Pd7AgCuSn3 [Imm2, orthorhombic], with the lattice vectors of Ni7AgCuSn3 by DFT (r2SCAN) -> density of states within about 0.4 eV of the Fermi level 0.304 states/eV per atom
InGa5AsBi5 [P3m1, trigonal] by hybrid DFT (HSE06) -> density of states within about 0.4 eV of the Fermi level 0.046 states/eV per atom
Hf2NbSe2Te4 [P3m1, trigonal] by r2SCAN+D3(BJ)+SOC -> density of states within about 0.4 eV of the Fermi level 0.345 states/eV per atom
VFe4AlSi2 [R3m, rhombohedral] by v2-sregTM -> density of states within about 0.4 eV of the Fermi level 0.410 states/eV per atom
Sc3Ir2Co [P-3m1], Zr substituting for Sc (next to 1 Co and 7 Ir), 16.7% Zr by DFT (LDA) -> density of states within about 0.4 eV of the Fermi level 0.518 states/eV per atom, net spin moment of the cell 0.973 μB, largest spin moment on one atom 0.556 μB
CaY2Au2AgIn3 [Ima2, orthorhombic] by hybrid DFT (HSE06) -> density of states within about 0.4 eV of the Fermi level 0.383 states/eV per atom
Mg2PdGa8 [P4/mmm, tetragonal] by mBEEF -> density of states within about 0.4 eV of the Fermi level 0.342 states/eV per atom
MoIrSi [Pnma], As substituting for Si, 1 in 8 by hybrid DFT (HSE06) (remark: doubtful: the cell isn't fully relaxed) -> density of states within about 0.4 eV of the Fermi level 0.492 states/eV per atom
YSb4Te7 [P-3m1, trigonal], Sn_{Sb} (3-fold site), 1 out of 12 by HSE06+D3(BJ) -> density of states within about 0.4 eV of the Fermi level 0.335 states/eV per atom
Ti2AlN [R3m, rhombohedral], V_{Ti}⁰ (site 1 of 2), 28-atom supercell by optB88-vdW -> density of states within about 0.4 eV of the Fermi level 0.486 states/eV per atom
Hf4ZnN3 [P63/mmc, hexagonal], F_{N} (site 2 of 2), 1 out of 18 by r2SCAN+D3(BJ)+SOC -> density of states within about 0.4 eV of the Fermi level 0.324 states/eV per atom
Pt12AuSb3 [P4/mmm, tetragonal], Zn_{Pt} (site 1 of 5), 1 out of 24 by DFT-PBEsol -> density of states within about 0.4 eV of the Fermi level 0.537 states/eV per atom
TiFeCoSi [I-4m2] by DFT-PBEsol -> density of states within about 0.4 eV of the Fermi level 0.561 states/eV per atom, spin polarisation near the Fermi level 61.12 %, largest spin moment on one atom 0.584 μB
Ca5Ir3O12 [P-62m], Fe substituting for Ir, 1 in 6 by DFT (LDA) -> density of states within about 0.4 eV of the Fermi level 0.612 states/eV per atom, spin polarisation near the Fermi level -1.32 %, net spin moment of the cell 3.593 μB, largest spin moment on one atom 2.991 μB
InSbTe2 [Imma, orthorhombic] by DFT-PBEsol (remark: doubtful: the average over energy may be far from the value at the Fermi level itself, and can even change the other way) -> density of states within about 0.4 eV of the Fermi level 0.381 states/eV per atom
Ni3C [R-3c], Pd substituting for Ni, 1 in 24 by mTASK -> density of states within about 0.4 eV of the Fermi level 0.528 states/eV per atom
PtGe2 (platinum digermanide) [Fm-3m, cubic] by DFT-PBEsol -> density of states within about 0.4 eV of the Fermi level 0.435 states/eV per atom
Gd2La2ON3 [Pm] by DFT (r2SCAN) -> density of states within about 0.4 eV of the Fermi level 0.200 states/eV per atom, spin polarisation near the Fermi level -2.22 %, shear modulus (Hill average) 85.54 GPa, Young's modulus (Hill average) 214.2 GPa, highest zone-centre vibration of the computed cell 484.8 cm⁻¹, largest spin moment on one atom 6.983 μB
Sr5CaAg4Hg2 [C2/m] by SOGGA -> density of states within about 0.4 eV of the Fermi level 0.734 states/eV per atom
Y3Pd2 [P4/mbm, tetragonal], Pd_{Y}⁰ (4-fold site), 30-atom supercell by MS-B86bl -> density of states within about 0.4 eV of the Fermi level 0.894 states/eV per atom
Sr3Ag3Zn7Ga [P1, triclinic], widely separated impurity pair by hybrid DFT (HSE06) -> density of states within about 0.4 eV of the Fermi level 0.367 states/eV per atom
Ti5PdSb2 [C2/c, monoclinic] by DFT-PBEsol -> density of states within about 0.4 eV of the Fermi level 1.203 states/eV per atom
CrAu2 [Pnma], at 12 GPa by DFT-PBEsol -> density of states within about 0.4 eV of the Fermi level 0.680 states/eV per atom, largest spin moment on one atom 3.218 μB
Sn5Ge7 [Cm, monoclinic] by SCAN+rVV10 -> density of states within about 0.4 eV of the Fermi level 0.087 states/eV per atom
ScFe4Ga [F-43m], W substituting for Sc, 1 in 4 by OFR2 -> density of states within about 0.4 eV of the Fermi level 0.812 states/eV per atom, spin polarisation near the Fermi level -12.92 %, net spin moment of the cell 27.84 μB, largest spin moment on one atom 2.031 μB
La6Rh4Pd [I-42m, tetragonal], Ni_{Pd}, 1 out of 4 by DFT (r2SCAN) -> density of states within about 0.4 eV of the Fermi level 0.625 states/eV per atom
Ta3Nb5C4 [P3m1, trigonal] by DFT (r2SCAN) -> density of states within about 0.4 eV of the Fermi level 0.329 states/eV per atom
Ti2TaNbCo4Al4 [Cm, monoclinic] by DFT (r2SCAN) -> density of states within about 0.4 eV of the Fermi level 0.617 states/eV per atom
orthorhombic CV2 by hybrid DFT (HSE06) -> density of states within about 0.4 eV of the Fermi level 0.346 states/eV per atom
Fe5Co6In [Immm, orthorhombic], +1.6% (001) biaxial strain by hybrid DFT (HSE06) -> density of states within about 0.4 eV of the Fermi level 0.171 states/eV per atom, spin polarisation near the Fermi level 34.41 %, largest spin moment on one atom 3.270 μB
PtCu [Pmc21, orthorhombic], Au_{Pt} (next to 9 Cu and 3 Pt), 1 out of 12 by DFT-PBEsol -> density of states within about 0.4 eV of the Fermi level 0.682 states/eV per atom
In6GaN2As5 [R3m, rhombohedral], Ga_{i}⁰, 42-atom supercell by WC -> density of states within about 0.4 eV of the Fermi level 0.121 states/eV per atom